Simulation summary

| Formula | Symmetry | Method | Unit cell volume [Å³] | Number of formula units Z |
|---|---|---|---|---|
| CsHfO2F | P4/mmm | r2SCAN+rVV10 | 76.50 | 1 |